Computed values

Calculations on Ta₄WHf₂C₇ (Cm) with DFT-PBE yield a unit cell volume of 320.4 Å³ and a number of atoms in the cell of 28.
With DFT (r2SCAN), we obtain for CaSrZnBi₂ (Cmc2₁) a volume of the conventional unit cell (Z = 4) of 648.5 Å³ and a volume per atom of 32.43 Å³.
With DFT-PBE, we obtain for Sc4RuCu (I422) a volume of the unit cell of 239.8 Å³ and a number of atoms in the cell of 12.
With DFT (r2SCAN), we obtain for MgTi5 (Cm) a unit-cell volume of 216.2 Å³ and a number of formula units Z of 2.
Calculations on FeGaO3 (Pna21) with r²SCAN+U yield a volume of the conventional unit cell (Z = 4) of 192.6 Å³.
Calculations on AlIn3PAs3 (Cm) with DFT-PBEsol yield a cell volume V of 334.0 Å³ and a number of formula units Z of 2.
Calculations on IrCo3 (P-6m2) with PET-OMat-S (machine-learned potential) yield a volume of the unit cell (4 atoms) of 48.31 Å³ and a volume per atom of 12.08 Å³.
Calculations on C (Fd3̄m) with DFT-PBE yield a unit-cell volume of 46.38 Å³ and a number of atoms in the cell of 8.
Calculations on LuOCl (R-3m) with r²SCAN+rVV10 yield a conventional cell volume (hexagonal axes) of 325.3 Å³ and a number of atoms in the cell of 18.
With PET-MAD-S 1.6 (machine-learned potential), we obtain for Zn₂Hg₄Se₅Te (P3m1) a volume of the conventional unit cell of 338.9 Å³ and a number of atoms in the cell of 12.
Calculations on MgCdGa4O8 (F-43m) with SevenNet-l3i5 (machine-learned potential) yield a unit cell volume of 639.2 Å³ and a number of formula units Z of 4.
With SevenNet-0 (machine-learned potential), we obtain for CuPt₇Ge₂ (Cm) a unit-cell volume (20 atoms) of 329.2 Å³ and a volume per atom of 16.46 Å³.
With DFT-PBE, we obtain for WC (P6₃mc) a unit cell volume (4 atoms) of 50.74 Å³.
Calculations on KNa3BaP2 (R3m) with r²SCAN+rVV10 yield a volume of the conventional unit cell (hexagonal axes) of 566.8 Å³ and a number of formula units Z of 3.
Calculations on VPtAl₂ (P4/mmm) with DFT (LDA) yield a unit cell volume (4 atoms) of 54.77 Å³ and a volume per atom of 13.69 Å³.
With DFT (LDA), we obtain for Cs₃K₂AgSb₂ (R3̄m) a volume of the conventional unit cell (hexagonal axes) of 906.3 Å³ and a number of atoms in the cell of 24.